1. YBO3 (yttrium borate) (P-1): r2SCAN energy above hull 23 meV/atom, cohesive energy 7.12 eV/atom, density 4.41 g/cm³
2. Li4NpO5 (I4/m): r²SCAN+U energy above hull 0.0 meV/atom, density 5.85 g/cm³
3. C16H16Br2O4S2 (C2/c): r²SCAN+rVV10 energy above hull 267 meV/atom, cohesive energy 4.68 eV/atom, density 1.96 g/cm³
4. C10H8ClN3O2 (P-1): r²SCAN+rVV10 energy above hull 376 meV/atom, cohesive energy 4.97 eV/atom, density 1.55 g/cm³
5. CsK3Cd2H8 (P-3m1): r2SCAN energy above hull 62 meV/atom, cohesive energy 1.90 eV/atom, density 2.58 g/cm³
6. Ag3PuBr7 (Cm): r²SCAN+rVV10 energy above hull 61 meV/atom, cohesive energy 3.04 eV/atom, density 5.47 g/cm³, formation energy with spin-orbit coupling -0.903 eV/atom
7. Sc2VO5 (P1): r²SCAN+U energy above hull 0.0 meV/atom, density 4.16 g/cm³
8. Cs3Tl2PuO6 (C2/m): r2SCAN energy above hull 62 meV/atom, cohesive energy 3.98 eV/atom, density 7.18 g/cm³, formation energy with spin-orbit coupling -1.798 eV/atom